Ag5CuF8 (I-4) by r2SCAN+U => spontaneous magnetization 0.13 T
Mn2FeI6 (C2/m, monoclinic) by r2SCAN+U+rVV10 => E_hull 1 meV per atom, calculated density 5.12 g/cc, formation energy E_f calculated with spin–orbit coupling (SOC) -0.690 eV/atom
Co2Ni, (001)-oriented film, t_film ≈ 10 Å, surface ∥ parent {100}_cubic, outermost Co → Fe by PBEsol+DMFT => highest long-lived on-site d-electron moment in the paramagnetic (PM) phase 2.640 μB, largest instantaneous d-electron local moment 2.825 μB
Ca3PbH2 (Cmcm, orthorhombic), at T = 300 K by DFT (r2SCAN) => phonon thermal conductivity 2.2 W m-1 K-1, lattice contribution to thermal conductivity in the isotopically pure limit 2.2 W m-1 K-1, lattice thermal conductivity at a crystallite size of 100 nm 1.5 W m-1 K-1, lattice contribution to the thermal diffusivity 1.7 mm²/s, volumetric specific heat at constant volume 1.32 MJ/(m³ K), anharmonic linewidth/frequency (heat-capacity-weighted, %) 2.5
Li3Cd2RhO6 (C2/m, monoclinic) by DFT (r2SCAN) => average Bader volume of Li 3.2 Å³, average Bader volume of Cd 14.2 Å³, average Bader volume of Rh 10.1 Å³, average Bader volume of O 13.6 Å³
Cd3(TeO3)2Cl2 (C2/m, monoclinic) by r2SCAN+D4 => formation energy from the elements -1.3 eV/atom
Ho2YbSe4 (Pnma, orthorhombic) by r2SCAN+rVV10 => number of electrons in occupied 5d states per Ho atom 1.8, number of electrons in occupied 5d states per Yb atom 1.6, number of electrons in occupied 4f states per Yb atom 13.8, number of electrons in occupied 4p states per Se atom 4.7, occupied Se 4p band center relative to the Fermi level -3.83 eV
Pb2PdO6 (Pnnm, orthorhombic) by DFT (r2SCAN) => m*_h,b 1.5 m_0, hole effective mass along a 3.5 m_0, hole effective mass along c 36 m_0